Calculated properties

With r²SCAN, we obtain for Ba$_3$Ge$_6$O$_9$N$_4$ in P3, #143 an elastic constant (C15) of -13.7 GPa.
With r2SCAN with HSE06 band edges, we obtain for $\mathrm{Nb_{Ti}}$ in Cu$_2$MgTiS$_4$ in I-42m, #121 (remark: further charges may be stable) an emission width at 300 K (hole capture at charge 0) of 0.26 eV.
With r²SCAN, we obtain for LaCu$_5$Zn$_7$ in Imm2, #44 a field gradient Vzz (La) of 9.62 ×10²¹ V/m², a field gradient's asymmetry (La) of 0.03, a quadrupole coupling size (La) of 47.9 MHz and a highest NQR line (La) of 10.3 MHz.
Calculations on electrons in the conduction band of LaAg$_5$F$_8$ in I-4m2, #119 with r2SCAN with spin–orbit coupling yield a highest power factor over relaxation time (300 K) of 3.2 ×10¹⁰ W/(m K² s), a highest power factor over relaxation time (600 K) of 8.7 ×10¹⁰ W/(m K² s) and a highest power factor over relaxation time (900 K) of 16 ×10¹⁰ W/(m K² s).
Calculations on Pd$_8$AgSi$_2$ in Immm, #71 with r²SCAN yield a plasma frequency of 4.29 eV, a rms Fermi velocity of 5.35 ×10⁵ m/s, a resistivity times mean free path of 15.9 ×10⁻¹⁶ Ω m², a lowest plasma frequency of 4.23 eV, a highest plasma frequency of 4.38 eV and a resistivity times mean free path along best axis of 15.3 ×10⁻¹⁶ Ω m².
Calculations on Sc$_6$AsSe$_5$ in C2/m, #12 with PBEsol yield a shear modulus of 46 GPa and a Young's modulus of 119 GPa.
With r²SCAN, we obtain for monazite-type bismuth phosphate in P2$_1$/c, #14 an electron Frohlich coupling of 3.45, an electron polaron binding of 175 meV, an electron polaron mass of 1.7 m_e, a hole Frohlich coupling of 5.98 and a mean longitudinal polar phonon of 48 meV.
With r²SCAN, we obtain for Ta$_3$Mn$_8$Si in P3m1, #156 a states at Fermi level with spin-orbit coupling of 0.70 per eV per atom and a cohesive energy with spin-orbit coupling of 4.47 eV/atom.
Calculations on Na$_2$B$_{12}$I$_{12}$ in P-1, #2 with r2SCAN+rVV10 yield a calculated least direct gap with spin-orbit coupling of 2.01 eV.
With r²SCAN, we obtain for Ga3O3(PO4) in R3m (at 300 K) a frequency below which heat is carried in 100 nm grains (50%) of 87 cm-1 and a frequency below which heat is carried in 100 nm grains (90%) of 230 cm-1.
With PBEsol+D3(BJ), we obtain for GaAl$_4$As$_3$N$_2$ in R3m, #160 a density of states within about 0.2 eV of the Fermi level of 0.095 states/eV per atom.
With r2SCAN+U, we obtain for Ca$_2$MnGeO$_6$ in P2$_1$/c, #14 an energy above hull of 50 meV/atom and a density of 4.87 g/cm³.